(100)-oriented Na2Pd(NO3)4 surface in P21/c, #14, top layer O, then O and N, from the bulk band edges by DFT (r2SCAN) → E_vac − E_VBM 6.40 eV
BaAg2SiTe3S in Cm, #8 by r2SCAN+rVV10 → occupied Te 5s band center relative to the valence band maximum -11.54 eV, tellurium 5p occupation number per atom 4.7, occupied Te 5p band center relative to the valence band maximum -2.99 eV, sulfur 3p occupation number per atom 4.9, occupied S 3p band center relative to the valence band maximum -3.82 eV